First-principles data

When trigonal KGaPH [P3m1] is calculated with r²SCAN, the 1D u_rms(K) at 298 K is 0.147 angstrom, the 1D u_rms(Ga) at 298 K is 0.101 angstrom, the 1D u_rms(P) at 298 K is 0.106 angstrom and the 1D u_rms(H) at 298 K is 0.178 angstrom.
We ran r²SCAN on orthorhombic intermetallic La2Ni2Zn [Immm] and found that its 1D u_rms(La) at 298 K is 0.117 angstrom, its 1D u_rms(Ni) at 298 K is 0.131 angstrom and its 1D u_rms(Zn) at 298 K is 0.107 angstrom.
We ran r²SCAN on rhombohedral GdBiO3 (gadolinium bismuth oxide) [R-3] and found that its 1D u_rms(Gd) at 298 K is 0.080 angstrom, its 1D u_rms(Bi) at 298 K is 0.088 angstrom and its 1D u_rms(O) at 298 K is 0.104 angstrom.
When orthorhombic RbOH [Cmc2_1] is calculated with r²SCAN, the 1D u_rms(Rb) at 298 K is 0.152 angstrom, the 1D u_rms(O) at 298 K is 0.168 angstrom and the 1D u_rms(H) at 298 K is 0.182 angstrom.
When cubic Sr4As2Te [Fd-3m] is calculated with r2SCAN+rVV10, the 1D u_rms(Sr) at 298 K is 0.140 angstrom, the 1D u_rms(As) at 298 K is 0.138 angstrom and the 1D u_rms(Te) at 298 K is 0.151 angstrom.
When PdSbTe [P213] is calculated with r²SCAN, the 1D u_rms(Pd) at 298 K is 0.086 angstrom, the 1D u_rms(Sb) at 298 K is 0.089 angstrom and the 1D u_rms(Te) at 298 K is 0.088 angstrom.
When rhombohedral SnGeO3 [R-3] is calculated with r2SCAN+rVV10, the 1D u_rms(Sn) at 298 K is 0.086 angstrom, the 1D u_rms(Ge) at 298 K is 0.077 angstrom and the 1D u_rms(O) at 298 K is 0.088 angstrom.
When wurtzite MgSe is calculated with r2SCAN+rVV10, the 1D u_rms(Mg) at 298 K is 0.125 angstrom and the 1D u_rms(Se) at 298 K is 0.116 angstrom.
When marcasite-type FeP2 [Pnnm] is calculated with r²SCAN, the 1D u_rms(Fe) at 298 K is 0.047 angstrom and the 1D u_rms(P) at 298 K is 0.056 angstrom.
We ran r²SCAN on Li4WO5 [P-1] and found that its 1D u_rms(Li) at 298 K is 0.125 angstrom, its 1D u_rms(W) at 298 K is 0.067 angstrom and its 1D u_rms(O) at 298 K is 0.080 angstrom.
We ran r2SCAN+U on CoMn2O4 [I41/amd] and found that its 1D u_rms(Co) at 298 K is 0.073 angstrom, its 1D u_rms(Mn) at 298 K is 0.067 angstrom and its 1D u_rms(O) at 298 K is 0.076 angstrom.
We ran r2SCAN+rVV10 on monoclinic Ba2GaSnAs (barium gallium tin arsenide) [P2_1/m] and found that its 1D u_rms(Ba) at 298 K is 0.121 angstrom, its 1D u_rms(Ga) at 298 K is 0.119 angstrom, its 1D u_rms(Sn) at 298 K is 0.118 angstrom and its 1D u_rms(As) at 298 K is 0.116 angstrom.